Simulation summary

compound & theory & remark & lattice vibrational entropy at 300 K [k_B per atom] & phonon zero-point energy [meV atom⁻¹] \\
\hline
amorphous Ti60Nb26Hf14 oxide & r2SCAN+rVV10 & a learned potential made the glass & 2.15 & 73.3 \\
amorphous Ga68In25Zn7 oxide & r2SCAN+rVV10 & a learned potential made the glass & 2.45 & 67.8 \\
a-In$_{0.35}$Mg$_{0.29}$Sn$_{0.23}$Hf$_{0.13}$O$_{1.535}$ & r2SCAN+rVV10 & a learned potential made the glass & 2.41 & 65.9 \\
a-C$_{0.74}$H$_{0.26}$ (1.792 g/cc) & r2SCAN+rVV10 & a learned potential made the glass & 0.710 & 200 \\
a-Si$_{0.49}$Al$_{0.22}$B$_{0.21}$Zn$_{0.08}$O$_{1.705}$ & r2SCAN+rVV10 & a learned potential made the glass & 1.77 & 104 \\
Co$_{39}$W$_{61}$ amorphous alloy & r2SCAN & a learned potential made the glass; some cells are partly ordered & 4.26 & 29.5 \\
a-Hf$_{0.78}$Y$_{0.22}$O$_x$N$_y$ (N/(N+O) = 0.47) & r2SCAN+rVV10 & a learned potential made the glass & 2.56 & 65.5 \\
amorphous Si60La24B16 oxynitride with 45% N & r2SCAN+rVV10 & a learned potential made the glass & 1.82 & 99.0 \\